| crystal | symmetry | system | functional | remark | surface electron affinity [eV] |
|---|---|---|---|---|---|
| tetragonal Y2VO4(PO4) | I-4m2, #119 | (110) slab, terminated by 2 O, with YP beneath, from the bulk band edges | DFT-r2SCAN | - | 4.45 |
| orthorhombic AlBP2 | Pmn2_1, #31 | (100) slab, 8.6 Å film | DFT-PBEsol | - | 4.00 |
| trigonal Bi4GeTe7 | P-3m1, #164 | (0001) slab, Te-terminated, with Bi, Te and Bi beneath, from the bulk band edges | r2SCAN+rVV10 | - | 4.32 |
| monoclinic Er(OH)2Cl | P2_1/m, #11 | (100) slab, O-terminated, with H beneath, from the bulk band edges | DFT-HSE06 | 4f levels left out | 1.78 |